DFT results

## rutile titanium dioxide in P4<sub>2</sub>/mnm, Ga-H pair (Ga<sub>Ti</sub>–H<sub>i</sub>)
DFT-HSE06 results
remark: sensitive to the host's soft mode
net spin moment (charge 0): 0 μB
net spin moment (charge -1): 1 μB

## CsCa(CO3)F in P-62m
DFT-r2SCAN results
vibrational free energy (50 K): 78 meV/atom
vibrational free energy (100 K): 75 meV/atom
vibrational free energy (200 K): 61 meV/atom
vibrational free energy (298 K): 40 meV/atom
vibrational free energy (600 K): -61 meV/atom
vibrational free energy (1000 K): -247 meV/atom

## TiPtSi in Pnma
DFT-HSE06 results
calculated band gap with spin-orbit coupling: 0.00 eV

## barium bismuthate (BaBiO<sub>3</sub>) in R3
DFT-r2SCAN results
mean electron mass: 2.80 electron masses

## Sc<sub>2</sub>SnSe<sub>5</sub> in C2/m
r2SCAN+rVV10 results
density: 4.93 g/cm³
energy above competing phases: 58 meV/atom
cohesive energy: 4.52 eV/atom

## C<sub>24</sub>H<sub>31</sub>BN<sub>9</sub>Tl in R3m
DFT-HSE06 results
calculated band gap: 5.30 eV

## In<sub>4</sub>GaPAs<sub>4</sub>(010) surface in Cm, 8.4 Å thick layer
HISS results
calculated smallest direct gap: 1.890 eV

## CsCdBiBr<sub>6</sub> in P312
DFT-PBEsol results
shear modulus (Hill average): 4.15 GPa
Young's modulus (Hill average): 11.17 GPa
elastic constant C11: 22.37 GPa
elastic constant C12: 12.50 GPa
elastic constant C13: 9.40 GPa